crystal & space group & system & functional & remark & result \\
\hline
Cd2In3NdPt3 & Amm2, No. 38 & - & r2SCAN & - & volume 21 Å³ per atom \\
S7SeSn4 & - & ultrathin sheet & LDA & - & mean distance to the nearest neighbour 2.564 Å; height between the outermost atoms 3.092 Å; lattice constant a 7.273 Å; mean distance from S to its 3 nearest neighbours 2.557 Å; mean distance from Se to its 3 nearest neighbours 2.661 Å \\
InB5N6 & P3m1 & - & LDA & doubtful: it includes the strain energy of another functional's geometry & formation energy -0.8 eV per atom \\
MgAg2Cd & Fm-3m & on the lattice of MgAg2Zn & rSCAN & - & calculated band gap 0.0 eV \\